Sr2SnS3F2 in Pnma; DFT (r2SCAN); centre of the most intense infrared absorption band: 271 cm-1; infrared intensity I_IR of the strongest IR-active phonon: 644 km/mol; total IR intensity: 2414 km/mol; highest LO frequency of the IR-active modes: 427 cm-1
KV(SO4)2 in R-3; r²SCAN+U and HSE06; centre of the most intense infrared absorption band: 1018 cm-1; infrared intensity I_IR of the strongest IR-active phonon: 5275 km/mol; total IR intensity: 9564 km/mol; highest LO frequency of the IR-active modes: 1289 cm-1
Mg2AsPO7 in Cm; DFT (r2SCAN); centre of the most intense infrared absorption band: 1080 cm-1; infrared intensity I_IR of the strongest IR-active phonon: 841 km/mol; total IR intensity: 7659 km/mol; highest LO frequency of the IR-active modes: 1162 cm-1
trigonal LaNiIrO₆ in P312; r²SCAN+U and HSE06; centre of the most intense infrared absorption band: 468 cm-1; infrared intensity I_IR of the strongest IR-active phonon: 4704 km/mol; total IR intensity: 10061 km/mol; highest LO frequency of the IR-active modes: 699 cm-1